Formula, Symmetry, Case, Method, Remark, Defect formation energy E^f for a mid-gap Fermi level [eV]
BaCaTe4, "P4/nbm, tetragonal", "I atom occupying a Te lattice site (ITe), optimal growth conditions for forming the defect", r²SCAN+rVV10 with HSE06 band edges, -, 1.22
NaAgZnF4, "Imma, orthorhombic", "antisite Na on the Ag sublattice (NaAg), optimal growth conditions for forming the defect", r²SCAN with HSE06 band edges, "Its formation energy is below zero at every Fermi level, so either the crystal takes up this defect in bulk, or a competing phase that would limit it isn't listed", -0.14